- rhombohedral SrBiFeTiO₆ (R3): r²SCAN+U+rVV10 bulk modulus 131 GPa